Calculated properties

| crystal | space group | functional | result |
|---|---|---|---|
| tetragonal CCa2 | No. 123 | r2SCAN meta-GGA | C 2p orbital occupancy per atom 3.5; band center ε_2p − E_F of occupied C states -4.44 eV |
| hexagonal BNi2Y | No. 180 | r2SCAN meta-GGA | Y 4d orbital occupancy per atom 2.2; band center ε_4d − E_F of occupied Y states -2.93 eV; Ni 3d orbital occupancy per atom 8.8; band center ε_3d − E_F of occupied Ni states -2.31 eV; B 2p orbital occupancy per atom 2.7; band center ε_2p − E_F of occupied B states -3.60 eV |
| Nd3GaO6 | Cmc21 | r2SCAN meta-GGA | O 2p orbital occupancy per atom 4.9; occupied O 2p band centre relative to the VBM -1.52 eV |
| Zr2Ir3In2 | R-3m | r2SCAN meta-GGA | In 5p orbital occupancy per atom 2.2; band center ε_5p − E_F of occupied In states -3.62 eV |
| hexagonal La2PtSi3 | No. 191 | r2SCAN meta-GGA | Si 3p orbital occupancy per atom 2.9; band center ε_3p − E_F of occupied Si states -3.28 eV |
| orthorhombic Dy3Ge3Ru2 | No. 63 | r2SCAN meta-GGA | Ge 4p orbital occupancy per atom 2.9; band center ε_4p − E_F of occupied Ge states -2.93 eV |
| orthorhombic Mg4Pt | No. 55 | r2SCAN meta-GGA | Pt 5d orbital occupancy per atom 9.5; band center ε_5d − E_F of occupied Pt states -3.53 eV |
| hexagonal LaPd2Pt3 | No. 191 | r2SCAN meta-GGA | Pt 5d orbital occupancy per atom 9.0; band center ε_5d − E_F of occupied Pt states -3.26 eV |
| orthorhombic B3CsO9Sr4 | No. 40 | r2SCAN meta-GGA | Cs 5p orbital occupancy per atom 5.9; occupied Cs 5p band centre relative to the VBM -7.26 eV; B 2p orbital occupancy per atom 1.1; occupied B 2p band centre relative to the VBM -3.84 eV; O 2p orbital occupancy per atom 5.1; occupied O 2p band centre relative to the VBM -2.24 eV |
| monoclinic Cl10H30N10ReRu2 | No. 12 | r2SCAN+rVV10 | H 1s orbital occupancy per atom 0.5; occupied H 1s band centre relative to the VBM -7.88 eV; Cl 3p orbital occupancy per atom 5.5; occupied Cl 3p band centre relative to the VBM -3.05 eV |
| CuN2F2 | C2/m | r2SCAN+rVV10 | Cu 3d orbital occupancy per atom 9.1; occupied Cu 3d band centre relative to the VBM -1.78 eV; N 2p orbital occupancy per atom 3.0; occupied N 2p band centre relative to the VBM -4.69 eV; F 2p orbital occupancy per atom 5.7; occupied F 2p band centre relative to the VBM -3.99 eV |
| cubic Au3Bi4Gd3 | No. 220 | r2SCAN+rVV10 | Gd 5d orbital occupancy per atom 2.1; occupied Gd 5d band centre relative to the VBM -2.46 eV; Gd 4f orbital occupancy per atom 7.1; occupied Gd 4f band centre relative to the VBM -5.75 eV; Au 5d orbital occupancy per atom 9.6; occupied Au 5d band centre relative to the VBM -5.06 eV |